Formula, Space group, Functional, Stiffness coefficient c11 [GPa], Stiffness coefficient c12 [GPa], Stiffness coefficient c13 [GPa], Stiffness coefficient c22 [GPa], Stiffness coefficient c23 [GPa], Stiffness coefficient c33 [GPa]
orthorhombic intermetallic MnIr3Zn2, "Cmmm, No. 65", r2SCAN meta-GGA, 393, 115, 190, 399, 183, 326